First-principles data

crystal  symmetry  theory  remark  K [GPa]
Hg2Ni2SF6  Fd-3m  r2SCAN+U  -  104
Sr3TaO6  P2_1/c, monoclinic  r2SCAN  In frozen waves, with the same functional and other k-points, the mode nearest to the one at 160i cm⁻¹ lies at 142i, so that frequency is doubtful; In frozen waves, with the same functional and other k-points, the mode nearest to the one at 105i cm⁻¹ lies at 121i, so that frequency is doubtful; In frozen waves, with the same functional and other k-points, the mode nearest to the one at 100i cm⁻¹ lies at 85i, so that frequency is doubtful  106